Simulation summary

[DFT-r2SCAN] NaLiMoO4 in I2_12_12_1, spin polarization neglected: crystal density = 3.47 g cm⁻³, cohesion energy = 5.07 eV/atom